Simulation summary

Task: estimate the r²SCAN result for LaMgAu2Zn [I-4m2].
Answer: spectral width of the hyperbolic regime 0.00 eV and average interband contribution to Im(ε) in the 800–2500 nm range 37

Task: estimate the r²SCAN result for InMg₂BaGe [I4mm].
Answer: spectral width of the hyperbolic regime 0.40 eV and average interband contribution to Im(ε) in the 800–2500 nm range 16

Task: estimate the r²SCAN result for CaCu5Ga2 [Immm].
Answer: spectral width of the hyperbolic regime 0.00 eV and average interband contribution to Im(ε) in the 800–2500 nm range 44

Task: estimate the r²SCAN result for Ga₉Ag₂Ca₃ [Immm].
Answer: spectral width of the hyperbolic regime 0.00 eV and average interband contribution to Im(ε) in the 800–2500 nm range 38